Simulation summary

| Formula | Symmetry | System | Functional | Lattice thermal conductivity in 100 nm grains [W/(m K)] | Isochoric heat capacity [MJ/(m³ K)] |
|---|---|---|---|---|---|
| SrPO₃F | #14 | calculated at 600 K | r²SCAN | 1.1 | 2.68 |